DFT results

KRbLaYTe2S2 [P2/m, monoclinic] / LDA / cell volume V (8 atoms) 251.2 Å³
KScZr2O6 [Pmm2] / LAK / cell volume V (Z = 1) 146.2 Å³
LuCuZn2Te4 [R3m, rhombohedral] / r²SCAN+rVV10 / cell volume V (hexagonal axes) 660.2 Å³ / number of formula units Z 3 / volume per atom 27.51 Å³
Ba2Pb2Ta3NbO12 [I4mm] / MACE-MPA-0 (machine-learned potential) / cell volume V 561.5 Å³ / number of formula units Z 2
Pt2NiSi2 [P3m1, trigonal] / PET-OMat-S (machine-learned potential) / cell volume V (10 atoms) 158.2 Å³
SnGe3S4 [C2/m] / PET-MAD-S 1.6 (machine-learned potential) / cell volume V 343.6 Å³ / number of formula units Z 2
Sr2Cu2HfSe5 [C2/m, monoclinic] / PET-OMat-S (machine-learned potential) / cell volume V 472.8 Å³ / number of formula units Z 2
MgScGaO4 [Imma] / PET-OMAD-S (machine-learned potential) / cell volume V (28 atoms) 305.1 Å³
ScRe5B3 [Fmmm] / r²SCAN / cell volume V (72 atoms) 853.2 Å³ / volume per atom 11.85 Å³
Zn3SnS4 [P4/mmm] / HISS / cell volume V (Z = 1) 146.5 Å³
Lu3AlO6 [Cmc2_1, orthorhombic] / r²SCAN+rVV10 / cell volume V 487.6 Å³ / number of atoms in the cell 40
Ba3La2GeS4 [Cm, monoclinic] / r²SCAN / cell volume V 624.4 Å³ / number of formula units Z 2
Nb3Ir4Ge4 [Immm, orthorhombic] / r²SCAN / cell volume V 350.6 Å³ / number of formula units Z 2 / volume per atom 15.93 Å³
ordered W0.5Mo0.5C [P6_3/mmc, hexagonal] / PBEsol / cell volume V (8 atoms) 82.41 Å³
Cs2TlRuI6 [R-3, rhombohedral] / r²SCAN+rVV10 / cell volume V (hexagonal axes) 1256 Å³ / number of formula units Z 3
K4Na2BiSb [P-6m2] / r²SCAN+rVV10 / cell volume V 302.1 Å³ / number of atoms in the cell 8
MnVO3 [R3c, rhombohedral] / PBEsol / cell volume V (hexagonal axes) 266.6 Å³ / number of formula units Z 6
Y2AlN3 [P-3m1, trigonal] / PBEsol / cell volume V (Z = 1) 73.83 Å³
zinc-blende InSb / OFR2 / cell volume V 275.0 Å³ / number of formula units Z 4
ScCr2Ge2 [I4/mmm] / SOGGA / cell volume V (10 atoms) 154.6 Å³ / volume per atom 15.46 Å³
Ca4Sc6O13 [I-43m, cubic] / PBEsol / cell volume V (Z = 2) 811.0 Å³
Li2AlPTe [P4/mmm, tetragonal] / PBEsol / cell volume V (5 atoms) 95.75 Å³
Ba2MnSe4 [Fmmm, orthorhombic] / MACE-MPA-0 (machine-learned potential) (remark: not the ground state) / cell volume V 808.4 Å³ / number of formula units Z 4
Y3AlO6 [R3, rhombohedral] / PBEsol / cell volume V (hexagonal axes, 30 atoms) 374.2 Å³ / volume per atom 12.47 Å³
MoRu3 [P6_3/mmc, hexagonal] / HSE06 / cell volume V 109.5 Å³ / number of formula units Z 2
SnB2TiSe6 [R-3] / HISS / cell volume V (hexagonal axes) 696.8 Å³ / number of formula units Z 3
TaMoCuPt [Pmmm, orthorhombic] / LDA / cell volume V (Z = 1) 57.50 Å³ / volume per atom 14.37 Å³
Tl3SeF [P21/m] / r²SCAN / cell volume V 290.0 Å³ / number of formula units Z 2
YV2O6 [P-31m, trigonal] / r²SCAN / cell volume V 103.5 Å³ / number of atoms in the cell 9
Cu7S [P4/nmm, tetragonal] / r²SCAN+rVV10 / cell volume V 203.0 Å³ / number of formula units Z 2 / volume per atom 12.69 Å³
ordered Ba0.5Ca0.5 [P-3m1, trigonal] / HSE06 / cell volume V 219.3 Å³ / number of atoms in the cell 4 / volume per atom 54.84 Å³
CaBeSbH [P3m1] / HSE06 / cell volume V 69.09 Å³ / number of formula units Z 1